First-principles data

At the DFT-HSE06 level, AlNaF4 in Cmcm shows a computed least direct gap of 9.39 eV.
According to r2SCAN+U, LiNi2FeO4 in I-4m2 has a computed least direct gap of 2.20 eV.
At the DFT-HSE06 level, Pb2(C2O4)Cl2 in C2/m shows a computed least direct gap of 4.50 eV, a computed band gap with spin-orbit coupling of 4.19 eV, a density of 5.50 g/cm³ and an energy above competing phases of 55 meV/atom.
At the DFT-r2SCAN level, NaSr2LaTe4 in P4/nmm shows a computed least direct gap of 0.52 eV.
At the r2SCANh level, Ba3PoO6 in P21/c shows a computed least direct gap of 3.37 eV and a density of 6.64 g/cm³.
According to DFT-HSE06, Ag2NaPS4 in I-42m has a computed least direct gap of 1.97 eV.
At the DFT-HSE06 level, Cd2BaI2Br4 in I4/mmm shows a computed least direct gap of 1.03 eV.
According to DFT-HSE06, CrAlLi2O4 in R-3m has a computed least direct gap of 5.18 eV and a density of 3.91 g/cm³.
At the rev-vdW-DF2 level, SO2Cl2 in Fdd2 shows a computed least direct gap of 3.51 eV.
At the DFT-HSE06 level, K5NaP2 in Pmmn shows a computed least direct gap of 0.88 eV.
According to DFT-HSE06, LuKF4 in Cmcm has a computed least direct gap of 8.30 eV.
According to DFT-HSE06, Na3Nb3O6(BO3)2 in P-62m has a computed least direct gap of 3.44 eV.